Calculated properties

crystal & symmetry & method & result \\
\hline
Co-Pd compound Co4Pd & #71 & EAM (force field) & volume of the conventional unit cell 120.5 Å³; number of formula units Z 2 \\
FeRu4Si & P-6m2 & DFT-r2SCAN & unit cell volume 78.96 Å³; number of atoms in the cell 6 \\